Calculated properties

Ga2Fe5Si (space group I4/mmm), j: 0.3, double counting: fixed, bands: r2scan, kelvin: 600 by r2SCAN+DMFT at 600 K with J = 0.3 eV and a fixed double counting -> relative change in resistivity for a tenfold reduction in the assumed scattering rate 59 %